Task: estimate the harmonic phonons in HSE06 (with PBEsol+U's Born charges) result for perovskite YVO3 [Pnma].
Answer: root-mean-square displacement of O along one axis at 298 K by HSE06 0.073 Å and mean frequency of O's phonons by HSE06 437 cm⁻¹